Computed values

Ag₂MnI₆ (Fm-3m, no. 225) by MS1 (remark: another spin order may be lower) -> magnetic moment 3.05 μB/formula unit
MnPSe3 (R-3) by r2SCAN+rVV10 -> magnetic moment 0.00 μB per formula unit
Cd4Fe6O13 (Fmm2) by DFT (r2SCAN) -> net moment 0.00 μB/formula unit
SrH2 (Fm-3m) by DFT (r2SCAN) -> total magnetic moment 0.00 μB per formula unit
MgIrO₄ (P2₁/c, no. 14) by DFT (r2SCAN) -> net magnetic moment 0.00 μB/formula unit
Hf3CrN4 (C2/m) by optB86b-vdW (remark: another spin order may be lower) -> magnetic moment 0.77 μB/formula unit
BaPr₄Ni₅ (Cmcm, no. 63) by DFT (PBEsol) (remark: 4f moments left out) -> total magnetic moment 0.00 μB/formula unit
LiCrPb₆S₂ (Cm, no. 8) by DFT (PBEsol) -> magnetic moment 0.00 μB/formula unit
LiTaO₃ (lithium metatantalate) (Pnma, no. 62) by DFT (r2SCAN) -> total magnetic moment 0.00 μB/formula unit
BaSrVO₄ (Cmcm, no. 63) by DFT (PBEsol) (remark: other calculations of this phase find no net moment) -> magnetic moment 0.79 μB per formula unit
KCu₂As₂ (I4/mmm, no. 139) by rev-vdW-DF2 -> net moment per formula unit 0.00 μB
Co₄Fe₃S₈ (P222, no. 16) by DFT (r2SCAN) -> magnetic moment 2.00 μB per formula unit
Hg₂GeSiP₄ (I-4, no. 82) by r2SCAN+rVV10 -> magnetic moment 0.00 μB per formula unit
YSc₆Se₈ (Fm-3m, no. 225) by DFT (PBEsol) -> net moment 0.00 μB/formula unit
NdCuAl (P-62m) by WC (remark: other calculations of this phase find no net moment) -> net magnetic moment 3.47 μB per formula unit
Tl₂PbSiTe₄ (I-42m, no. 121) by r2SCAN+rVV10 -> net magnetisation 0.00 μB per formula unit
TmMgGa (P-62m, no. 189) by DFT (PBE) (remark: 4f moments left out) -> total magnetic moment 0.00 μB/formula unit
Pt₃Ir₂Co₅ (P3m1, no. 156) by vdW-DF-cx (remark: another spin order may be lower) -> net moment per formula unit 8.92 μB
Li₄SnS₄ (lithium orthothiostannate) (I222, no. 23) by DFT (r2SCAN) -> magnetic moment 0.00 μB/formula unit
SbBrF₂ (Pca2₁, no. 29) by r2SCAN+D4 -> magnetic moment 0.00 μB per formula unit
NbTc₂N₂ (R-3m, no. 166) by vdW-DF-cx -> net moment per formula unit 0.00 μB
LiScMgSb₂ (P3m1, no. 156) by DFT (r2SCAN) -> magnetic moment per formula unit 0.00 μB
Nd2CN2O2 (P-3m1) by HSE12 (remark: other calculations of this phase find no net moment) -> total magnetic moment 6.00 μB per formula unit
NiPt2Be3 (P-3m1) by DFT (r2SCAN) -> total magnetic moment per formula unit 0.30 μB